Simulation summary

DFT (r2SCAN) run on LiScC (F-43m) finished: cell volume (12 atoms) = 150.4 Å³
r²SCAN+rVV10 run on B2 Rh3 Th1 (P6/mmm, hexagonal) finished: cell volume (Z = 1) = 81.12 Å³, volume per atom = 13.52 Å³
DFT (r2SCAN) run on MoAs (molybdenum monoarsenide) (P63/mmc, hexagonal) finished: cell volume = 129.3 Å³, number of atoms in the cell = 8
DFT (r2SCAN) run on Hf4WN4 (I4/m) finished: cell volume = 220.7 Å³, number of formula units Z = 2, volume per atom = 12.26 Å³
optB88-vdW run on Se4 Sn1 W1 (P2/m, monoclinic) finished: cell volume = 151.4 Å³, number of formula units Z = 1
DFT (r2SCAN) run on Cs4 S3 Sr1 (Cmc21, orthorhombic) finished: cell volume = 1266 Å³, number of formula units Z = 4
DFT-PBEsol run on Cr2 Hf1 N1 (Cm, monoclinic) (remark: doubtful) finished: cell volume (Z = 4) = 194.3 Å³, volume per atom = 12.14 Å³
DFT-PBE run on Al7 As3 P1 Sb3 (P1, triclinic) finished: cell volume = 359.7 Å³, number of formula units Z = 1
DFT-PBE run on Ba2 O6 Pb1 Zr1 (P4/mmm, tetragonal) finished: cell volume = 156.6 Å³, number of formula units Z = 1, volume per atom = 15.66 Å³
hybrid DFT (HSE06) run on Cd8 O2 S1 Se5 (P1, triclinic) finished: cell volume (Z = 1) = 397.8 Å³
DFT (r2SCAN) run on LiCaP (P4/nmm) finished: cell volume (Z = 2) = 115.1 Å³, volume per atom = 19.19 Å³
HSE06+D3(BJ) run on NbMo3S2Se6 (P3m1) finished: cell volume = 223.3 Å³, number of formula units Z = 1
hybrid DFT (HSE06) run on As2 Mg1 O6 (C2/m, monoclinic) finished: cell volume = 226.1 Å³, number of formula units Z = 2
CHGNet 0.3.0 (machine-learned potential) run on Au1 Pd3 (Cmmm, orthorhombic) finished: cell volume (8 atoms) = 128.4 Å³, volume per atom = 16.04 Å³
DFT (r2SCAN) run on Hf2 N4 Y3 (C2/m, monoclinic) finished: cell volume (18 atoms) = 270.7 Å³, volume per atom = 15.04 Å³
PET-OMAD-S (machine-learned potential) run on C3 Si1 Ta1 W1 (Cm, monoclinic) finished: cell volume = 148.1 Å³, number of formula units Z = 2, volume per atom = 12.34 Å³
PET-OMat-S (machine-learned potential) run on Hg2 Se3 Sn2 Te1 (Pmmm, orthorhombic) finished: cell volume (8 atoms) = 219.6 Å³
DFT (r2SCAN) run on Cu2 Hf1 (P6/mmm, hexagonal) finished: cell volume (3 atoms) = 44.37 Å³, volume per atom = 14.79 Å³
PET-OMAD-S (machine-learned potential) run on B1 Ga3 N2 P2 (P-4m2, tetragonal) finished: cell volume = 106.4 Å³, number of atoms in the cell = 8
hybrid DFT (HSE06) run on B4 Nb1 (C2/m, monoclinic) finished: cell volume = 89.91 Å³, number of atoms in the cell = 10, volume per atom = 8.991 Å³
SOGGA11 run on MgHfIr2 (Fm-3m) finished: cell volume = 260.6 Å³, number of formula units Z = 4
r²SCAN+rVV10 run on ZrV2Se4 (Cm) finished: cell volume (Z = 2) = 290.8 Å³
rVV10 run on C2 Ge2 Hf1 Si3 (P3m1, trigonal) finished: cell volume = 124.3 Å³, number of atoms in the cell = 8, volume per atom = 15.54 Å³
DFT-PBE run on HfVN2 (P4/mmm) (remark: not the ground state) finished: cell volume = 42.25 Å³, number of atoms in the cell = 4, volume per atom = 10.56 Å³
DFT (r2SCAN) run on Al2PBi (Pmc21) finished: cell volume = 205.4 Å³, number of atoms in the cell = 8, volume per atom = 25.67 Å³
DFT (r2SCAN) run on Cu3 Na1 S2 Se2 Zr1 (Cmm2, orthorhombic) finished: cell volume (Z = 2) = 396.4 Å³
DFT-PBEsol run on Co1 Fe1 Ga2 Mo2 V2 (P-4m2, tetragonal) finished: cell volume = 104.7 Å³, number of atoms in the cell = 8
DFT (r2SCAN) run on Cu2 Hg1 S1 Se3 Si1 (Cm, monoclinic) finished: cell volume (Z = 2) = 345.8 Å³
PET-OMAD-S (machine-learned potential) run on Hf1 Ta2 W5 (Pmm2, orthorhombic) finished: cell volume (8 atoms) = 135.2 Å³, volume per atom = 16.90 Å³
Stillinger-Weber (force field) run on Zn2Cd2Se2STe (Pmm2) finished: cell volume (8 atoms) = 206.3 Å³, volume per atom = 25.78 Å³
MACE-MPA-0 (machine-learned potential) run on Al1 Sb1 Si1 (P-3m1, trigonal) finished: cell volume (6 atoms) = 159.9 Å³
DFT (LDA) run on CaCd (Pnma) finished: cell volume (8 atoms) = 219.7 Å³, volume per atom = 27.46 Å³